First-principles data

Ba2Si5N8 (Pmn21), interstitial Mg | the study of a defect (r2SCAN, against HSE06's band edges) | defect formation energy E_f (E_F at midgap, most favorable chemical potentials): 3.58 eV
Zr3O3N2 (Cmcm), vanadium-for-Zr substitution | the study of a defect (r2SCAN, against HSE06's band edges) | defect formation energy E_f (E_F at midgap, most favorable chemical potentials): 2.16 eV
Ag2ZrTe3 (silver zirconium telluride) (C2/m), interstitial H | the study of a defect (r2SCAN+rVV10, against HSE06's band edges) | defect formation energy E_f (E_F at midgap, most favorable chemical potentials): 1.52 eV
MgBeSn2P4 (I-4), interstitial F | the study of a defect (r2SCAN, against HSE06's band edges) | defect formation energy E_f (E_F at midgap, most favorable chemical potentials): 2.30 eV | midgap interstitial formation energy E_form relative to the elemental phase: -2.79 eV
olivine Mg2SiO4, B-for-Si substitution | the study of a defect (r2SCAN, against HSE06's band edges, with one trapped carrier's self-interaction removed) | defect formation energy E_f (E_F at midgap, most favorable chemical potentials): 0.45 eV